Computed values

Compound & Symmetry & Functional & Remark & Result \\
\hline
rhombohedral YSmO$_{2}$F$_{2}$ & R3m & SevenNet-0 (machine-learned potential) & - & unit cell volume (hexagonal axes, Z = 3) 252.7 Å³ \\
Ir4Cu3Al & I4/mmm & PET-OMAD-S (machine-learned potential) & - & volume of the unit cell (16 atoms) 205.1 Å³ \\
rhombohedral Al$_{3}$RhMg$_{2}$ & R$\bar{3}$m & DFT-PBEsol & - & unit cell volume (hexagonal axes, Z = 3) 298.8 Å³ \\
monoclinic Pb$_{4}$Te$_{4}$SeS & P2/m & r²SCAN+rVV10 & - & volume of the conventional unit cell 310.0 Å³; number of atoms in the cell 10 \\
monoclinic CdBaSbBr & C2/m & PET-MAD-S 1.6 (machine-learned potential) & doubtful & volume of the conventional unit cell (16 atoms) 559.8 Å³ \\
cubic ZnCo$_{6}$Sc$_{12}$ & Im$\bar{3}$ & DFT-r2SCAN & - & cell volume (Z = 2) 713.6 Å³ \\
orthorhombic CuHfSi & Pnma & DFT-r2SCAN & - & unit cell volume 179.8 Å³; number of atoms in the cell 12 \\
Sr2FeNbO6 & P4/mmm & MACE-MPA-0 (machine-learned potential) & - & volume of the unit cell (10 atoms) 132.2 Å³ \\
tetragonal Ga$_{8}$MnSc$_{2}$ & P4/mmm & DFT-r2SCAN & - & volume of the unit cell (11 atoms) 183.9 Å³ \\
hcp scandium & P6$_{3}$/mmc & DFT-HSE06 & - & volume of the conventional unit cell 50.16 Å³; number of atoms in the cell 2 \\
trigonal Sn$_{2}$PbSe$_{3}$ & P$\bar{3}$m1 & DFT-PBEsol & - & unit cell volume 161.0 Å³; number of formula units Z 1 \\
cubic MgBa$_{2}$TeO$_{6}$ & Fm$\bar{3}$m & r²SCAN+rVV10 & - & conventional cell volume 532.8 Å³; number of formula units Z 4; volume per atom 13.32 Å³ \\